First-principles data

[DFT (r2SCAN)] orthorhombic Ba2ReO5 (Pnma, orthorhombic), (100) surface, BaO2 (out of BaReO2) termination above O, Re (out of BaReO2) and BaO: moment within spheres of topmost atoms (Re) = 0.08 μB
[DFT (r2SCAN)] tetragonal UAsP (P4/nmm, tetragonal), (100) surface, UAsP termination above UAsP: moment within spheres of topmost atoms (U) = 1.90 μB
[DFT (r2SCAN)] tetragonal HoMn2Ge2 (I4/mmm, tetragonal), (103) surface, Mn termination above Ge (remark: 4f moments left out): moment within spheres of topmost atoms (Mn) = 3.92 μB
[r²SCAN+U+rVV10] monoclinic vanadium tetrafluoride (VF4) (P21/c, monoclinic), (100) surface, F termination above F and V: moment within spheres of topmost atoms (V) = 0.75 μB
[r²SCAN+U] monoclinic Ca2Mn3O8 (C2/m, monoclinic), (100) surface, Ca termination above 4 O: moment within spheres of topmost atoms (Mn) = 2.61 μB
[DFT (r2SCAN)] D019 Mn3Ge, (10-11) surface, 2 Mn termination above MnGe: moment within spheres of topmost atoms (Mn) = 3.96 μB
[DFT (r2SCAN)] orthorhombic chrome carbide (Cr3C2) (Cmcm, orthorhombic), (130) surface, Cr termination above C: moment within spheres of topmost atoms (Cr) = 2.17 μB
[r²SCAN+U] rhombohedral SrNi(SeO4)2 (R-3, rhombohedral), (11-212) surface, O (out of SrNiSe2O6) termination above O, SrNiSe2O5 (out of SrNiSe2O6) and O: moment within spheres of topmost atoms (Ni) = 1.68 μB
[DFT (r2SCAN)] orthorhombic ScCoGe (Pnma, orthorhombic), (100) surface, Sc termination above Co: moment within spheres of topmost atoms (Co) = 0.48 μB
[DFT (r2SCAN)] orthorhombic BaAg2VS4 (I222, orthorhombic), (011) surface, a half layer of Ba termination above S: moment within spheres of topmost atoms (V) = 0.92 μB
[DFT (r2SCAN)] MoRuP (Pnma), (100) surface, ending in P over Ru: moment within spheres of topmost atoms (Mo) = 0.00 μB
[DFT (r2SCAN)] MnFe5Al6 (Cmmm), (132) surface, ending in MnFe5Al6 over MnFe5Al6: moment within spheres of topmost atoms (Fe) = 2.70 μB, moment within spheres of topmost atoms (Mn) = 3.77 μB